First-principles data

Crystal & Symmetry & Method & Spin polarization of the current [%] \\
\hline
Rb$_{2}$MgU$_{2}$S$_{6}$ & C2/m & r2SCAN+rVV10 & 100 \\
AgNb$_{3}$VS$_{8}$ & R3m & r2SCAN+rVV10 & 0.0 \\